Q: What does DFT (r2SCAN) give for ScInAlN3 [P3m1, trigonal]?
A: The computed minimum vertical band gap is 2.745 eV.